{"formula": "paraelectric BaAl2O4", "case": "Ba 3d XPS peak, reference: barium, in space group 229", "xc": "r²SCAN", "binding energy from the valence band top [eV]": 778.58, "binding energy shift [eV]": -1.92, "initial state part of the shift [eV]": -4.23, "screening part of the shift [eV]": 2.32}
{"formula": "Hf2ZrN4", "sg": "Cmcm, No. 63", "case": "Zr 3d XPS peak, reference: zirconium, in space group 194", "xc": "r²SCAN", "binding energy from the valence band top [eV]": 180.10, "binding energy shift [eV]": 1.30, "initial state part of the shift [eV]": 0.12, "screening part of the shift [eV]": 1.17}